Within r2SCAN, NbFeRuIr (space group No. 47) is found to have a formation energy from the elements of -0.3 eV atom⁻¹.
Within r2SCAN, a disordered solid solution of Ca0.492La0.508 (space group No. 225) is found to have a formation energy from the elements of 0.1 eV atom⁻¹.
Within PBEsol, Hf6NO (space group No. 148) is found to have a formation energy from the elements of -1.2 eV atom⁻¹.
Within r2SCAN+SOC, Li3AcBi2 (space group No. 164) (remark: doubtful: it includes the strain energy of another functional's geometry) is found to have a formation energy from the elements of -0.9 eV atom⁻¹.
Within r2SCAN+rVV10, Sr2Pd3Bi4 (space group Fmmm) is found to have a formation energy from the elements of -0.6 eV atom⁻¹.
Within r2SCAN+U, Cu3Nb2Tc2O12 (space group No. 201) is found to have a formation energy from the elements of -1.9 eV atom⁻¹.
Within LDA, BiTeH (space group P-1) is found to have a formation energy from the elements of 0.0 eV atom⁻¹.
NpO2Br2 (space group No. 139) was studied in r2SCAN+rVV10, where its formation energy from the elements equals -2.1 eV atom⁻¹.
Within MS-PBEl, In3GaAs2Sb2 (space group Pmm2) (remark: doubtful: it includes the strain energy of another functional's geometry) is found to have a formation energy from the elements of -0.2 eV atom⁻¹.
In the lab, Zn2SiO4 (willemite, R-3) shows a formation enthalpy of -1584 kJ/mol (298 K). Zn2SiO4-III (space group Pnma) was studied in HSE06, where its formation energy from the elements equals -2.2 eV atom⁻¹.
Ca2SnBiO6 (space group R3) was studied in HSE06 (remark: doubtful: it includes the strain energy of another functional's geometry), where its formation energy from the elements equals -2.0 eV atom⁻¹.
Tl3Nd2SmSe6 (space group No. 12) was studied in r2SCAN+rVV10, where its formation energy from the elements equals -1.6 eV atom⁻¹.
Re2Ag (space group No. 69) was studied in PET-OMAD-S (machine-learned potential), where its formation energy from the elements equals 0.4 eV atom⁻¹.
Within r2SCAN, Be2Ni5Mn4Al2Ge5O24 (space group P1) is found to have a formation energy from the elements of -2.0 eV atom⁻¹.
TlTiVF6 (space group No. 15) was studied in r2SCAN+U, where its formation energy from the elements equals -3.0 eV atom⁻¹.
HfMo (space group No. 221) was studied in r2SCAN, where its formation energy from the elements equals 0.1 eV atom⁻¹.
PdB (space group No. 62) was studied in r2SCAN (remark: doubtful: it relaxed to a cell whose proportions differ from the given one's by over 8%), where its formation energy from the elements equals 0.0 eV atom⁻¹.
VNi6Pt5 (space group No. 71) was studied in r2SCAN, where its formation energy from the elements equals -0.2 eV atom⁻¹.
Ag3Te2Cl (space group No. 2) was studied in r2SCAN+rVV10, where its formation energy from the elements equals -0.2 eV atom⁻¹.
Within r2SCAN+rVV10, ScTaO3S (space group No. 12) is found to have a formation energy from the elements of -3.0 eV atom⁻¹.
Within r2SCAN, La2ZnPtO6 (space group No. 12) is found to have a formation energy from the elements of -2.4 eV atom⁻¹.
LiDySn (space group No. 186) was studied in r2SCAN, where its formation energy from the elements equals -0.8 eV atom⁻¹.
Within r2SCAN, CaAuGa5 (space group P4/mmm) is found to have a formation energy from the elements of -0.3 eV atom⁻¹.
Ag3In2 (space group Fddd) was studied in PBEsol, where its formation energy from the elements equals 0.0 eV atom⁻¹.
Na2InFeO4 (space group P2/m) was studied in r2SCAN, where its formation energy from the elements equals -1.8 eV atom⁻¹.
Within revPBE+D3, ErPdBi (space group No. 216) is found to have a formation energy from the elements of -0.9 eV atom⁻¹.
Ca2Cu3In5 (space group No. 36) was studied in r2SCAN, where its formation energy from the elements equals -0.3 eV atom⁻¹.
Within r2SCAN, ZnCo2O3(O2) (space group No. 12) is found to have a formation energy from the elements of -1.1 eV atom⁻¹.
LaSc3Al8 (space group No. 156) was studied in r2SCAN, where its formation energy from the elements equals -0.5 eV atom⁻¹.
BiZnO2Cl (space group P21/m) was studied in r2SCAN+rVV10, where its formation energy from the elements equals -1.5 eV atom⁻¹.
Ag4AlGa3Te8 (space group No. 5) was studied in SCAN (remark: doubtful: it includes the strain energy of another functional's geometry), where its formation energy from the elements equals -0.3 eV atom⁻¹.
PtZnAl2 (space group No. 63) was studied in r2SCAN, where its formation energy from the elements equals -0.6 eV atom⁻¹.